Simulation summary

Pt$_3$Au$_2$ in R$\bar{3}$m was studied in G0W0@r²SCAN, where its lifetime of electrons at 2 eV by G0W0 equals 7.9 fs, its inelastic mean free path of electrons at 2 eV by G0W0 equals 10.2 nm, its inelastic mean free path of electrons at 5 eV by G0W0 equals 2.96 nm, its lifetime of holes at 2 eV by G0W0 equals 2.9 fs and its inelastic mean free path of holes at 2 eV by G0W0 equals 1.1 nm.

ScCoSb in F-43m was studied in G0W0@r²SCAN, where its lifetime of electrons at 2 eV by G0W0 equals 6.3 fs, its inelastic mean free path of electrons at 2 eV by G0W0 equals 2.0 nm, its inelastic mean free path of electrons at 5 eV by G0W0 equals 1.1 nm, its lifetime of holes at 2 eV by G0W0 equals 1.4 fs and its inelastic mean free path of holes at 2 eV by G0W0 equals 0.1 nm.

tetragonal Pb6LaSr in No. 123 was studied in G0W0@r²SCAN, where its lifetime of electrons at 2 eV by G0W0 equals 9.2 fs, its inelastic mean free path of electrons at 2 eV by G0W0 equals 1.5 nm, its inelastic mean free path of electrons at 5 eV by G0W0 equals 0.9 nm, its lifetime of holes at 2 eV by G0W0 equals 6.0 fs and its inelastic mean free path of holes at 2 eV by G0W0 equals 3.8 nm.

Within G0W0@r²SCAN, A15 Mo3Si in Pm-3n is found to have a lifetime of electrons at 2 eV by G0W0 of 10.5 fs, an inelastic mean free path of electrons at 2 eV by G0W0 of 3.8 nm, an inelastic mean free path of electrons at 5 eV by G0W0 of 1.0 nm, a lifetime of holes at 2 eV by G0W0 of 15.8 fs and an inelastic mean free path of holes at 2 eV by G0W0 of 4.4 nm.